Within r2SCAN+U, quasi-harmonic to first order, at constant pressure, with the electrons' part, if any, KFeO2 (I-42d) is found to have a heat capacity at constant pressure at room temperature (r2SCAN+U) of 82.8 J/(mol K).

NbW3 (#225) was studied in DFT-PBEsol, where its direction-averaged CLTE at room temperature equals 4.468 ×10⁻⁶ K⁻¹, its overall Grueneisen parameter (T = 300 K) equals 1.585, its heat capacity C_p at room temperature equals 95.44 J/(mol K) and its entropy at 298.15 K equals 125.00 J/(mol K).

Within PET-OMAD-S (machine-learned potential), BaPd (#63) is found to have a lowest ω_opt(Γ) (< 0 if imaginary) of 63.88 cm^-1, a direction-averaged CLTE at room temperature of 19.04 ×10⁻⁶ K⁻¹, an overall Grueneisen parameter (T = 300 K) of 1.360, a heat capacity C_p at room temperature of 50.44 J/(mol K) and an entropy at 298.15 K of 104.32 J/(mol K).

Within a learned potential, harmonic, on a structure that the potential relaxed and DFT didn't, P8Cl (#12) is found to have a MLIP ratio of the top to the bottom of the first phonon gap (1 if gapless) of 1.26, an E_ZP (ML potential) of 53.6 meV per atom and a vibrational contribution to the entropy at T = 298 K (ML potential) of 208.8 J/(mol K).

CdAu3 (#221) was studied in DFT-PBEsol, where its lowest ω_opt(Γ) (< 0 if imaginary) equals 75.52 cm^-1, its direction-averaged CLTE at room temperature equals 17.41 ×10⁻⁶ K⁻¹, its overall Grueneisen parameter (T = 300 K) equals 3.285, its heat capacity C_p at room temperature equals 104.00 J/(mol K) and its entropy at 298.15 K equals 194.92 J/(mol K).

Within r2SCAN+D4, harmonic, AsTeCl (P63mc) is found to have an upper bound over lower bound of the lowest forbidden phonon frequency range (DFT-r2SCAN, 1 if there is none) of 1, a phonon zero-point energy computed with the r2SCAN functional of 22.8 meV per atom, a vibrational entropy S_vib at 298 K (r2SCAN) of 123.6 J/(mol K) and a harmonic vibrational heat capacity at 298 K calculated with r2SCAN of 72.3 J/(mol K).

Within PET-OMAD-S (machine-learned potential), CuY (Pm-3m) is found to have a direction-averaged CLTE at room temperature of 14.40 ×10⁻⁶ K⁻¹, an overall Grueneisen parameter (T = 300 K) of 1.554, a heat capacity C_p at room temperature of 49.60 J/(mol K) and an entropy at 298.15 K of 85.06 J/(mol K).

Within PBEsol, harmonic, at constant volume, ordered Ba0.75Sr0.25Al2 (#123) is found to have a constant-volume heat capacity at 298 K (PBEsol, harmonic approximation) of 69.9 J/(mol K).

zirconium carbosulfide MAX phase (Zr2CS) (#194) was studied in PBEsol, harmonic, at constant volume, where its constant-volume heat capacity at 298 K (PBEsol, harmonic approximation) equals 81.2 J/(mol K).

Within PET-MAD, harmonic, at constant volume, on a structure that the potential relaxed and DFT didn't, LiTaH4 (#123) (element: H) is found to have a constant-volume heat capacity C_V at 298 K (MLIP, harmonic approximation) of 57.6 J/(mol K).

BaPtSb (#187) (element: Pt) was studied in PBEsol, harmonic, where its PBEsol first phonon gap edge ratio (upper/lower, 1 if gapless) equals 1.42, its harmonic ZPVE at the GGA-PBEsol level equals 17.1 meV per atom, its harmonic lattice entropy at 298 K from PBEsol phonons equals 146.7 J/(mol K), its constant-volume heat capacity at 298 K (PBEsol, harmonic approximation) equals 73.2 J/(mol K), its normalized first moment of the Pt partial phonon DOS (PBEsol) equals 80 cm^-1 and its Pt RMS thermal displacement per Cartesian direction at 298 K from PBEsol equals 0.111 angstrom.

Within PET-OMAD-S (machine-learned potential), Heusler YCu2In is found to have a lowest ω_opt(Γ) (< 0 if imaginary) of 107.8 cm^-1, a direction-averaged CLTE at room temperature of 17.38 ×10⁻⁶ K⁻¹, an overall Grueneisen parameter (T = 300 K) of 2.054, a heat capacity C_p at room temperature of 99.68 J/(mol K) and an entropy at 298.15 K of 161.00 J/(mol K).

Within PBEsol, harmonic, ZrZnInAl (#47) (element: Zr) is found to have a PBEsol first phonon gap edge ratio (upper/lower, 1 if gapless) of 1, a harmonic ZPVE at the GGA-PBEsol level of 31.3 meV per atom, a harmonic lattice entropy at 298 K from PBEsol phonons of 131.6 J/(mol K), a normalized first moment of the Zr partial phonon DOS (PBEsol) of 174 cm^-1, a zirconium mean force constant ⟨F⟩ calculated with PBEsol of 177 N/m and a Zr RMS thermal displacement per Cartesian direction at 0 K from PBEsol of 0.0346 angstrom.

Within DFT-PBE, sodium oxide (Na2O) (#225) (P = 7.5 GPa) is found to have a lowest ω_opt(Γ) (< 0 if imaginary) of 270.5 cm^-1, a direction-averaged CLTE at room temperature of 15.54 ×10⁻⁶ K⁻¹, an overall Grueneisen parameter (T = 300 K) of 1.293, a heat capacity C_p at room temperature of 65.67 J/(mol K) and an entropy at 298.15 K of 66.12 J/(mol K). As measured, Na2O (Fm-3m) at ambient pressure has a heat capacity of 69.1 J/(mol K) (298 K) and a standard entropy of 75.06 J/(mol K) (298.15 K).

Y3Os (#62) was studied in PBEsol, quasi-harmonic to first order, at constant pressure, with the electrons' part, if any, where its PBEsol specific heat at constant pressure at room temperature equals 100.0 J/(mol K).

CaBiO2Br (#107) was studied in PBEsol, harmonic, where its PBEsol first phonon gap edge ratio (upper/lower, 1 if gapless) equals 1.2, its harmonic ZPVE at the GGA-PBEsol level equals 43.6 meV per atom, its harmonic lattice entropy at 298 K from PBEsol phonons equals 153.5 J/(mol K) and its constant-volume heat capacity at 298 K (PBEsol, harmonic approximation) equals 108.5 J/(mol K).